Computed values

tetragonal La₂Mo₂O₇ (I4₁/a, No. 88)
functional: r2SCAN+U
E_hull: 0.0 meV atom⁻¹
density: 6.44 g/cm^3